DFT results

| formula | space group | theory | DOS at E$_{F}$ [per eV per atom] |
|---|---|---|---|
| Hf4GeC2 | Cmcm | r2SCAN | 0.33 |
| K3CeCu2Cl9 | C2/m | r²SCAN+rVV10 | 0.45 |
| Y$_{2}$Co$_{2}$Zn | C2/c | r2SCAN | 0.48 |
| TbNiZn | P-62m | r2SCAN | 0.69 |
| KHf$_{2}$S$_{4}$ | P2/m | r²SCAN+rVV10 | 0.31 |
| Y2Ni4GeP3 | P-4m2 | r2SCAN | 0.45 |
| In$_{4}$Ga$_{5}$Sn | P4/nmm | r2SCAN | 0.42 |
| La5Rh2Ag2 | Cmce | r2SCAN | 1.05 |
| Fe$_{2}$NiGa | I4/mmm | r2SCAN | 0.98 |
| PdZn$_{2}$Al$_{6}$ | Immm | r2SCAN | 0.26 |
| Ca$_{5}$Zn$_{4}$ | C2/m | r2SCAN | 0.77 |
| Sr3LaPt2 | C2/m | r2SCAN | 0.56 |
| Ba$_{2}$Pd$_{3}$AgGe$_{4}$ | P$\bar{4}$m2 | r2SCAN | 0.52 |
| Mg5Ru | C2/m | r2SCAN | 0.41 |
| Ba6PSe2Br3 | C2/m | r²SCAN+rVV10 | 0.34 |
| Ba$_{4}$Pd$_{3}$Ga | Pmm2 | r2SCAN | 0.58 |